Calculated properties

compound; symmetry; case; method; frequency below which heat is carried in 100 nm grains (50%) [cm-1]; frequency below which heat is carried in 100 nm grains (90%) [cm-1]
MnInCrS4; Imma, No. 74; at 600 K; r2SCAN; 56; 192